r²SCAN predicts that orthorhombic SrRhCu (Imma, #74) has a reflectivity (450 nm) of 52 %, a reflectivity (550 nm) of 58 %, a reflectivity (633 nm) of 58 % and a reflectivity (650 nm) of 58 %.
r²SCAN+U gives orthorhombic CuCoGaO$_{4}$ (Imma, #74) a band gap pressure coefficient of -4.9 meV/GPa, a computed volumetric deformation potential of the energy gap of 0.93 eV, a computed a$_{V}$ (lowest direct gap) of 0.55 eV, a slope of ln(magnetic moment) vs. ln(volume) of 0.24 and a hydrostatic bulk modulus of 191 GPa.
r²SCAN+rVV10 predicts that orthorhombic RhSb (Pnma, #62) (no spin) has an E$_{f}$ of -0.52 eV per atom.
r²SCAN predicts that monoclinic LaCoC$_{2}$ (Cc, #9) has a plasma energy of 0.41 eV, a v$_{F}$,rms of 1.22 ×10⁵ m/s, a ρλ of 378 ×10⁻¹⁶ Ω m², a smallest principal plasma frequency of 0.29 eV, a maximum plasma frequency of 0.51 eV and a ρλ along the most favorable axis of 256 ×10⁻¹⁶ Ω m².
r²SCAN predicts that γ2-Mn$_{5}$Al$_{8}$ has an average QTAIM atomic volume of Mn of 16.0 Å3 and an average QTAIM atomic volume of Al of 13.5 Å3.
r²SCAN predicts that tetragonal LaZn$_{2}$Ga$_{2}$ (I4/mmm, #139) has a shear modulus μ of 53 GPa and an elastic modulus of 130 GPa.
r²SCAN+rVV10 predicts that trigonal Y$_{3}$Bi$_{2}$S (P$\bar{3}$m1, #164) has a plasma energy of 3.12 eV, a v$_{F}$,rms of 5.79 ×10⁵ m/s, a ρλ of 29.9 ×10⁻¹⁶ Ω m², a smallest principal plasma frequency of 2.24 eV, a maximum plasma frequency of 3.48 eV and a ρλ along the most favorable axis of 24.4 ×10⁻¹⁶ Ω m².
r²SCAN+U predicts that monoclinic Na$_{2}$LaCeTi$_{4}$O$_{12}$ (C2, #5) has an electric field gradient V$_{zz}$ at Na of 0.67 ×10²¹ V/m², an electric field gradient asymmetry η at the sodium nucleus of 0.01, a magnitude of the Na quadrupole coupling constant of 1.68 MHz, a highest ν$_{NQR}$(Na) of 0.840 MHz, an electric field gradient V$_{zz}$ at La of 8.09 ×10²¹ V/m² and an electric field gradient asymmetry η at the lanthanum nucleus of 0.02.